| Formula | Space group | Case | Method | Remark | γ_surf [J/m^2] |
|---|---|---|---|---|---|
| Cu2Be3Te4 | No. 115 | (101) surface plane | r²SCAN+rVV10 | may be polar | 0.4 |
| Zr5GaSn3 | No. 193 | (10-10) surface plane | r²SCAN | - | 1.4 |
| HfZr2Ge | P42/n | (001) surface | GGA-PBEsol | - | 1.9 |
| NiPtS2 | No. 84 | (101) surface plane, without spin polarization | r²SCAN | - | 0.9 |